Calculated properties

With DFT (r2SCAN), we obtain for YMgAg6 (C2/m) an unscreened Drude ħω_p of 5.22 eV, a lowest unscreened intraband plasma energy over electric-field directions of 4.67 eV, a lowest-energy plasmon of 8.92 eV, a −ε1/ε2 at 633 nm of 0.69, a solar energy absorption of an opaque layer of 30 % and a visible transmittance T_vis at a film thickness of 10 nm of 30 %.
Calculations on lanthanum platinum indium germanide (La₂Pt₄In₃Ge) (No. 115) with DFT (r2SCAN) yield an unscreened Drude ħω_p of 4.14 eV, a lowest unscreened intraband plasma energy over electric-field directions of 2.88 eV, a lowest-energy plasmon of 11.51 eV, a −ε1/ε2 at 633 nm of 0.41, a solar energy absorption of an opaque layer of 39 % and a visible transmittance T_vis at a film thickness of 10 nm of 35 %.
Calculations on intermetallic SrRu₂Sn₃ (No. 63) with DFT (r2SCAN) yield an unscreened Drude ħω_p of 3.56 eV, a lowest unscreened intraband plasma energy over electric-field directions of 3.18 eV, a lowest-energy plasmon of 14.46 eV, a −ε1/ε2 at 633 nm of 0.01, a solar energy absorption of an opaque layer of 49 % and a visible transmittance T_vis at a film thickness of 10 nm of 40 %.
With r2SCAN+rVV10, we obtain for Bi4CuTe7 (P-3m1) an unscreened Drude ħω_p of 1.60 eV, a lowest unscreened intraband plasma energy over electric-field directions of 0.91 eV, a lowest-energy plasmon of 16.53 eV, a solar energy absorption of an opaque layer of 42 %, a visible transmittance T_vis at a film thickness of 10 nm of 9 % and a width of the energy range where the principal components of Re ε differ in sign of 0.00 eV.
With DFT (r2SCAN), we obtain for zirconium platinum germanide (Zr₆PtGe₂) (No. 189) an unscreened Drude ħω_p of 3.09 eV, a lowest unscreened intraband plasma energy over electric-field directions of 2.12 eV, a lowest-energy plasmon of 16.31 eV, a −ε1/ε2 at 633 nm of 0.12, a solar energy absorption of an opaque layer of 42 % and a visible transmittance T_vis at a film thickness of 10 nm of 23 %.
With DFT (r2SCAN), we obtain for LaIrAl4 (Cmcm) an unscreened Drude ħω_p of 4.29 eV, a lowest unscreened intraband plasma energy over electric-field directions of 2.48 eV, a lowest-energy plasmon of 15.15 eV, a −ε1/ε2 at 633 nm of 0.29, a solar energy absorption of an opaque layer of 39 % and a visible transmittance T_vis at a film thickness of 10 nm of 26 %.
Calculations on CaCo2Si2 (I4/mmm) with DFT (r2SCAN) yield an unscreened Drude ħω_p of 4.13 eV, a lowest unscreened intraband plasma energy over electric-field directions of 3.70 eV, a lowest-energy plasmon of 16.68 eV, a −ε1/ε2 at 633 nm of 0.11, a solar energy absorption of an opaque layer of 47 % and a visible transmittance T_vis at a film thickness of 10 nm of 41 %.
With DFT (r2SCAN), we obtain for intermetallic ScCu₄ZnGa₂ (No. 166) an unscreened Drude ħω_p of 6.44 eV, a lowest unscreened intraband plasma energy over electric-field directions of 6.30 eV, a lowest-energy plasmon of 14.12 eV, a −ε1/ε2 at 633 nm of 0.58, a solar energy absorption of an opaque layer of 34 % and a visible transmittance T_vis at a film thickness of 10 nm of 34 %.
With r2SCAN+U, we obtain for MnGa₂AsO₈ (No. 65) an unscreened Drude ħω_p of 1.56 eV, a lowest unscreened intraband plasma energy over electric-field directions of 1.28 eV, a lowest-energy plasmon of 1.07 eV, a width of the transparency window above the plasmon of 0.00 eV, a solar energy absorption of an opaque layer of 82 % and a visible transmittance T_vis at a film thickness of 10 nm of 86 %.
With DFT (r2SCAN), we obtain for Fe3Pt (Fm-3m) an unscreened Drude ħω_p of 6.28 eV, a lowest-energy plasmon of 14.69 eV, a −ε1/ε2 at 633 nm of 0.63, a solar energy absorption of an opaque layer of 32 %, a visible transmittance T_vis at a film thickness of 10 nm of 24 % and a mean interband ε″ (800–2500 nm) of 45.
Calculations on KLiLaTe4 (P4/nmm) with r2SCAN+rVV10 yield an unscreened Drude ħω_p of 4.62 eV, a lowest unscreened intraband plasma energy over electric-field directions of 0.06 eV, a lowest-energy plasmon of 2.23 eV, a width of the transparency window above the plasmon of 0.00 eV and a solar energy absorption of an opaque layer of 50 %.
With DFT (r2SCAN), we obtain for ordered ZrNiCuIn₀.₅Al₀.₅ (No. 115) an unscreened Drude ħω_p of 3.31 eV, a lowest unscreened intraband plasma energy over electric-field directions of 3.23 eV, a lowest-energy plasmon of 14.65 eV, a solar energy absorption of an opaque layer of 49 %, a visible transmittance T_vis at a film thickness of 10 nm of 34 % and a width of the energy range where the principal components of Re ε differ in sign of 0.00 eV.
With DFT (r2SCAN), we obtain for tungsten iron carbide (W₆Fe₆C) (No. 227) an unscreened Drude ħω_p of 2.28 eV, a −ε1/ε2 at 633 nm of 0.09, a solar energy absorption of an opaque layer of 37 %, a visible transmittance T_vis at a film thickness of 10 nm of 17 % and a mean interband ε″ (800–2500 nm) of 62.
With DFT (r2SCAN), we obtain for Zr6Pb2O (P4/mnc) an unscreened Drude ħω_p of 2.27 eV, a lowest-energy plasmon of 15.65 eV, a solar energy absorption of an opaque layer of 43 %, a visible transmittance T_vis at a film thickness of 10 nm of 28 %, a width of the energy range where the principal components of Re ε differ in sign of 0.00 eV and a mean interband ε″ (800–2500 nm) of 45.
Calculations on intermetallic Rh₂AuZn₃ (No. 65) with DFT (r2SCAN) yield an unscreened Drude ħω_p of 4.70 eV, a lowest unscreened intraband plasma energy over electric-field directions of 4.35 eV, a lowest-energy plasmon of 18.29 eV, a −ε1/ε2 at 633 nm of 0.11, a solar energy absorption of an opaque layer of 41 % and a visible transmittance T_vis at a film thickness of 10 nm of 25 %.
With r2SCAN+rVV10, we obtain for SbSe2 (Cmcm) an unscreened Drude ħω_p of 3.65 eV, a lowest unscreened intraband plasma energy over electric-field directions of 2.57 eV, a lowest-energy plasmon of 6.90 eV, a solar energy absorption of an opaque layer of 45 %, a visible transmittance T_vis at a film thickness of 10 nm of 19 % and a width of the energy range where the principal components of Re ε differ in sign of 0.00 eV.
Calculations on intermetallic V₃Cr₃Mn₂ (No. 47) with DFT (r2SCAN) yield an unscreened Drude ħω_p of 4.16 eV, a lowest unscreened intraband plasma energy over electric-field directions of 3.80 eV, a lowest-energy plasmon of 9.99 eV, a solar energy absorption of an opaque layer of 45 %, a visible transmittance T_vis at a film thickness of 10 nm of 18 % and a width of the energy range where the principal components of Re ε differ in sign of 0.00 eV.
Calculations on CeAm2N3 (Immm) with DFT (r2SCAN) yield an unscreened Drude ħω_p of 1.70 eV, a lowest unscreened intraband plasma energy over electric-field directions of 1.06 eV, a lowest-energy plasmon of 13.58 eV, a solar energy absorption of an opaque layer of 63 %, a visible transmittance T_vis at a film thickness of 10 nm of 57 % and a width of the energy range where the principal components of Re ε differ in sign of 0.00 eV.
Calculations on lanthanum rhodium tin arsenide (La₂Rh₄SnAs₃) (No. 115) with DFT (r2SCAN) yield an unscreened Drude ħω_p of 3.44 eV, a lowest unscreened intraband plasma energy over electric-field directions of 2.78 eV, a lowest-energy plasmon of 14.22 eV, a −ε1/ε2 at 633 nm of 0.00, a solar energy absorption of an opaque layer of 47 % and a visible transmittance T_vis at a film thickness of 10 nm of 33 %.
Calculations on intermetallic Cu₆Zn₆In (No. 71) with DFT (r2SCAN) yield an unscreened Drude ħω_p of 5.83 eV, a lowest unscreened intraband plasma energy over electric-field directions of 5.42 eV, a lowest-energy plasmon of 12.11 eV, a −ε1/ε2 at 633 nm of 1.1, a solar energy absorption of an opaque layer of 22 % and a visible transmittance T_vis at a film thickness of 10 nm of 16 %.